Pd5PbAs in P4/mmm by GGA-PBEsol => conventional cell volume (7 atoms) 114.7 Å³